Simulation summary

## Be$_2$AlCrO$_5$ in Cc, #9
GGA-PBE results
net magnetic moment: 3.00 μB per formula unit